Calculated properties

FeRuRh10 [C2/m] by PBEsol (remark: not the ground state) -> volume of the conventional unit cell (24 atoms) 320.5 Å³
AgPN2 [I-42d] by PBE -> unit cell volume (16 atoms) 181.2 Å³, volume per atom 11.33 Å³
CdSbTe3 [C2/m] by PBE+D3(BJ) -> unit-cell volume 656.3 Å³, number of formula units Z 4, volume per atom 32.82 Å³
AsCl5Fr2 [I4mm] by r²SCAN+rVV10 -> unit cell volume 559.0 Å³, number of atoms in the cell 16
AsCs2F6Rb [Fm-3m] by r2SCAN -> unit cell volume 836.1 Å³, number of atoms in the cell 40
MgZnInAl3O8 [Cm] by MACE-MPA-0 (machine-learned potential) -> volume of the unit cell 301.4 Å³, number of formula units Z 2
BIr2Sc6 [Immm] by r2SCAN -> unit cell volume (36 atoms) 677.5 Å³
AlBGaInN4 [Pm] by SevenNet-l3i5 (machine-learned potential) -> unit cell volume (Z = 1) 86.51 Å³
Mo2O8Zr [P-3m1] by PET-OMAD-S+D3(BJ) (machine-learned potential) -> conventional cell volume (11 atoms) 173.4 Å³
CuNiTe [F-43m] by r2SCAN -> volume of the conventional unit cell (Z = 4) 197.7 Å³
Fe5MnNi2 [P4/mmm] by PET-OMat-S (machine-learned potential) -> unit cell volume 182.1 Å³, number of formula units Z 2, volume per atom 11.38 Å³
Bi2Cs2La2Se [I4/mmm] by PBEsol (remark: doubtful: it relaxed to a cell whose proportions differ from the given one's by over 8%) -> volume of the conventional unit cell 620.6 Å³, number of atoms in the cell 14
NbO6SbTi [P-1] by r2SCAN -> conventional cell volume (18 atoms) 221.9 Å³
Ga2In3Sb5 [Cm] by PBEsol -> volume of the unit cell 642.3 Å³, number of formula units Z 2, volume per atom 32.11 Å³
MoW [Cmmm] by PET-OMat-S (machine-learned potential) -> volume of the conventional unit cell 63.94 Å³, number of formula units Z 2
Cd4SSe2Te [Pm] by PBE -> volume of the unit cell 242.9 Å³, number of formula units Z 1